According to r²SCAN, NaAg3O2 [Ibam] has a bulk modulus of 69 GPa. According to HSE03, NiGaSn [F-43m] has a density of states N(E) averaged over approximately E_F ± 0.2 eV of 0.271 states/eV per atom and an average v_F of 12.08 10⁵ m/s.